- V2Mo2SSe7 in #156: rMS-RPBEl (remark: another spin order may be lower) total magnetic moment 1.97 μB per formula unit
- CdMnTe2 in #156: r2SCAN (remark: not the ground state) total magnetic moment 5.0 μB per formula unit